Computed values

r2SCAN gives Fe7Ni in Im-3m a cell volume of 185.8 Å³ and a number of atoms in the cell of 16.
SevenNet-l3i5 (machine-learned potential) gives CdZnS2 in Pmn2_1 a cell volume of 184.1 Å³ and a number of formula units Z of 2.
r²SCAN+rVV10 predicts that SrWON2 in Pca2_1 has a cell volume (Z = 4) of 256.6 Å³.
r²SCAN+U predicts that SrBi16Ni7O48 in C2/m has a cell volume (Z = 2) of 1858 Å³.
r2SCAN gives Nb4SiC2 in Cmcm a cell volume (Z = 4) of 381.9 Å³ and a volume per atom of 13.64 Å³.
r²SCAN+rVV10 gives Ta3S2 in I4/mmm a cell volume (Z = 2) of 173.1 Å³.
MACE-MPA-0+D3(BJ) (machine-learned potential) predicts that Ca4Ti2SiGeO12 in I4/mmm has a cell volume of 428.8 Å³ and a number of formula units Z of 2.
r²SCAN+rVV10 gives Cs2US2Cl4 in C2/m a cell volume (18 atoms) of 555.7 Å³.
r²SCAN+U predicts that CuTaO3 in R-3c has a cell volume (hexagonal axes, 30 atoms) of 331.8 Å³ and a volume per atom of 11.06 Å³.
PBE predicts that CrTeMoO9 in Amm2 has a cell volume of 331.6 Å³ and a number of formula units Z of 2.
AM05 gives CaCl2 in Fm-3m a cell volume of 299.7 Å³, a number of atoms in the cell of 12 and a volume per atom of 24.97 Å³.
r2SCAN gives Na2Sr3Pt in Cmmm a cell volume (Z = 2) of 501.2 Å³.
PBEsol gives B4P2AsSb in Amm2 a cell volume of 216.7 Å³ and a number of formula units Z of 2.
PBEsol gives In4GaAs5 in Imm2 a cell volume of 540.2 Å³ and a number of atoms in the cell of 20.
r2SCAN predicts that FePt2Ni in P4/mmm has a cell volume (4 atoms) of 54.09 Å³ and a volume per atom of 13.52 Å³.
r²SCAN+rVV10 predicts that Co2Mo2Si3Ge in P4mm has a cell volume of 99.23 Å³, a number of formula units Z of 1 and a volume per atom of 12.40 Å³.
r2SCAN gives Zr5PtPb2 in I4/mcm a cell volume (Z = 4) of 711.0 Å³.
r2SCAN predicts that Rb2MgAlGe2 in P-4m2 has a cell volume (6 atoms) of 173.9 Å³.
WC predicts that Ga4N3F3 in Cm has a cell volume (Z = 2) of 222.7 Å³ and a volume per atom of 11.13 Å³.
rev-vdW-DF2 predicts that Cu2ZnSnO4 in P4mm has a cell volume of 115.9 Å³, a number of formula units Z of 1 and a volume per atom of 14.49 Å³.
MACE-MPA-0 (machine-learned potential) predicts that Na2Ga in I4/mcm has a cell volume of 331.2 Å³ and a number of atoms in the cell of 12.
PBE+D3(BJ) predicts that Hf3TiS8 in P2/m has a cell volume of 248.4 Å³ and a number of formula units Z of 1.
r2SCAN gives W2VSi2C5 in P3m1 a cell volume (Z = 1) of 115.5 Å³.
SevenNet-0 (machine-learned potential) gives HfTiO4 in Pc a cell volume of 132.5 Å³ and a number of atoms in the cell of 12.
r²SCAN+rVV10 gives Ti4Sb2H in I4/mmm a cell volume of 226.4 Å³, a number of formula units Z of 2 and a volume per atom of 16.17 Å³.
r2SCAN gives CuPt-ordered GaAlAs2 in R3m a cell volume (hexagonal axes) of 273.9 Å³, a number of formula units Z of 3 and a volume per atom of 22.82 Å³.
PET-OMat-S (machine-learned potential) gives rock-salt HfN a cell volume of 93.20 Å³, a number of atoms in the cell of 8 and a volume per atom of 11.65 Å³.
r2SCAN gives La3Ni2N3P2 in I4/mmm a cell volume of 309.6 Å³ and a number of atoms in the cell of 20.
r²SCAN+rVV10 predicts that Cs3AgCl4 in C2 has a cell volume (32 atoms) of 1008 Å³ and a volume per atom of 31.50 Å³.
r²SCAN+rVV10 gives Ta2NiOsSe in P4/nmm a cell volume of 162.9 Å³, a number of formula units Z of 2 and a volume per atom of 16.29 Å³.
r2SCAN gives Mn7W2N9 in C2 a cell volume of 441.4 Å³ and a number of formula units Z of 2.
PET-OMAD-S (machine-learned potential) predicts that ZrMoTi2Si4 in Pm has a cell volume (8 atoms) of 120.1 Å³.